Simulation summary

When CaAuF6 [P-1] is calculated with r²SCAN, the average Bader volume per Ca atom is 11.9 Å3, the average Bader volume per Au atom is 13.2 Å3 and the average Bader volume per F atom is 14.5 Å3.

We ran r²SCAN on VPd6Zn5 [Cmmm] and found that its average Bader volume per V atom is 10.5 Å3, its average Bader volume per Pd atom is 17.0 Å3 and its average Bader volume per Zn atom is 11.4 Å3.

We ran r²SCAN on CaMgAg2 [R-3m] and found that its average Bader volume per Ca atom is 14.9 Å3, its average Bader volume per Mg atom is 9.0 Å3 and its average Bader volume per Ag atom is 33.8 Å3.

We ran r²SCAN on Sr2H3Cl [P-3m1] and found that its average Bader volume per Sr atom is 18.3 Å3, its average Bader volume per H atom is 11.2 Å3 and its average Bader volume per Cl atom is 31.5 Å3.

When Sc8GaSn2 [C2/m] is calculated with r²SCAN, the average Bader volume per Sc atom is 16.9 Å3, the average Bader volume per Ga atom is 38.2 Å3 and the average Bader volume per Sn atom is 41.1 Å3.

We ran r²SCAN on PrCoGe3 [I4mm] and found that its average Bader volume per Pr atom is 20.0 Å3, its average Bader volume per Co atom is 14.2 Å3 and its average Bader volume per Ge atom is 19.1 Å3.

When Ta2Pd9Te [P4/mmm] is calculated with r²SCAN, the average Bader volume per Ta atom is 12.9 Å3, the average Bader volume per Pd atom is 16.0 Å3 and the average Bader volume per Te atom is 21.5 Å3.

When La2Pt3GaAl4 [P-4m2] is calculated with r²SCAN, the average Bader volume per La atom is 21.5 Å3, the average Bader volume per Pt atom is 33.0 Å3, the average Bader volume per Ga atom is 22.2 Å3 and the average Bader volume per Al atom is 8.3 Å3.

When Sc2ZrCo [P4/mmm] is calculated with r²SCAN, the average Bader volume per Sc atom is 12.6 Å3, the average Bader volume per Zr atom is 29.8 Å3 and the average Bader volume per Co atom is 23.9 Å3.

When Bi25FeO40 [P23] is calculated with r2SCAN+U, the average Bader volume per Bi atom is 19.8 Å3, the average Bader volume per Fe atom is 9.4 Å3 and the average Bader volume per O atom is 14.4 Å3.

When CaFe2PN [Cmcm] is calculated with r²SCAN, the average Bader volume per Ca atom is 11.6 Å3, the average Bader volume per Fe atom is 11.2 Å3, the average Bader volume per P atom is 18.8 Å3 and the average Bader volume per N atom is 13.6 Å3.

When Y3MgPt8 [R3m] is calculated with r²SCAN, the average Bader volume per Y atom is 14.6 Å3, the average Bader volume per Mg atom is 6.9 Å3 and the average Bader volume per Pt atom is 21.1 Å3.

When ordered Ga0.4Al0.6 [R-3m] is calculated with r²SCAN, the average Bader volume per Ga atom is 18.4 Å3 and the average Bader volume per Al atom is 15.1 Å3.

When TaIr5Al4 [P4/mmm] is calculated with r²SCAN, the average Bader volume per Ta atom is 13.1 Å3, the average Bader volume per Ir atom is 21.9 Å3 and the average Bader volume per Al atom is 4.1 Å3.

When Sc6Ni5Rh [Cmmm] is calculated with r²SCAN, the average Bader volume per Sc atom is 10.7 Å3, the average Bader volume per Ni atom is 20.2 Å3 and the average Bader volume per Rh atom is 24.2 Å3.

When CuPtWO6 [Pc] is calculated with r2SCAN+U, the average Bader volume per Cu atom is 8.8 Å3, the average Bader volume per Pt atom is 12.2 Å3, the average Bader volume per W atom is 8.7 Å3 and the average Bader volume per O atom is 11.4 Å3.

When PbReO4Cl [Pmn2_1] is calculated with r²SCAN, the average Bader volume per Pb atom is 22.2 Å3, the average Bader volume per Re atom is 10.9 Å3, the average Bader volume per O atom is 15.0 Å3 and the average Bader volume per Cl atom is 28.7 Å3.

When NbMo14Al [Cmmm] is calculated with r²SCAN, the average Bader volume per Nb atom is 14.3 Å3, the average Bader volume per Mo atom is 16.2 Å3 and the average Bader volume per Al atom is 9.9 Å3.

We ran r²SCAN on ScMg2Zr [P4/mmm] and found that its average Bader volume per Sc atom is 17.5 Å3, its average Bader volume per Mg atom is 11.3 Å3 and its average Bader volume per Zr atom is 44.4 Å3.

When Sr3Fe2TeO9 [P-3c1] is calculated with r2SCAN+U, the average Bader volume per Sr atom is 15.7 Å3, the average Bader volume per Fe atom is 7.5 Å3, the average Bader volume per Te atom is 8.2 Å3 and the average Bader volume per O atom is 12.8 Å3.

When MnUI6 [P-31m] is calculated with r2SCAN+U+rVV10, the average Bader volume per Mn atom is 13.5 Å3, the average Bader volume per U atom is 21.5 Å3 and the average Bader volume per I atom is 48.3 Å3.

When CaNpP2 [R-3m] is calculated with r²SCAN, the average Bader volume per Ca atom is 14.0 Å3, the average Bader volume per Np atom is 20.4 Å3 and the average Bader volume per P atom is 30.9 Å3.

We ran r²SCAN on Y3Sc2Ge3 [P63/mcm] and found that its average Bader volume per Y atom is 18.2 Å3, its average Bader volume per Sc atom is 12.8 Å3 and its average Bader volume per Ge atom is 32.9 Å3.

When TlMgNpCl6 [P-31c] is calculated with r2SCAN+U, the average Bader volume per Tl atom is 34.4 Å3, the average Bader volume per Mg atom is 5.6 Å3, the average Bader volume per Np atom is 21.7 Å3 and the average Bader volume per Cl atom is 34.9 Å3.

When Ba2CuHfS5 [Cmc2_1] is calculated with r2SCAN+rVV10, the average Bader volume per Ba atom is 25.1 Å3, the average Bader volume per Cu atom is 13.5 Å3, the average Bader volume per Hf atom is 12.6 Å3 and the average Bader volume per S atom is 28.2 Å3.

We ran r²SCAN on Y4PdAl12 [Im-3m] and found that its average Bader volume per Y atom is 16.0 Å3, its average Bader volume per Pd atom is 31.6 Å3 and its average Bader volume per Al atom is 18.8 Å3.

We ran r²SCAN on Ru5InSi4 [P4/mmm] and found that its average Bader volume per Ru atom is 15.7 Å3, its average Bader volume per In atom is 15.6 Å3 and its average Bader volume per Si atom is 9.5 Å3.

We ran r²SCAN on Y3Zn2Ga9 [Immm] and found that its average Bader volume per Y atom is 16.4 Å3, its average Bader volume per Zn atom is 16.4 Å3 and its average Bader volume per Ga atom is 19.5 Å3.

We ran r²SCAN on IrPt3Zn4 [P4/mmm] and found that its average Bader volume per Ir atom is 17.8 Å3, its average Bader volume per Pt atom is 18.2 Å3 and its average Bader volume per Zn atom is 10.0 Å3.

We ran r²SCAN on ordered KSr0.5Ca0.5F3 [P2_1/c] and found that its average Bader volume per K atom is 20.0 Å3, its average Bader volume per Sr atom is 16.9 Å3, its average Bader volume per Ca atom is 11.6 Å3 and its average Bader volume per F atom is 18.1 Å3.

When C14H8ClCuN4 [P2/c] is calculated with r2SCAN+rVV10, the average Bader volume per Cu atom is 14.9 Å3, the average Bader volume per C atom is 9.3 Å3, the average Bader volume per N atom is 14.3 Å3, the average Bader volume per H atom is 6.0 Å3 and the average Bader volume per Cl atom is 30.4 Å3.

When PrFe2Si2 [I4/mmm] is calculated with r²SCAN, the average Bader volume per Pr atom is 19.0 Å3, the average Bader volume per Fe atom is 13.7 Å3 and the average Bader volume per Si atom is 18.7 Å3.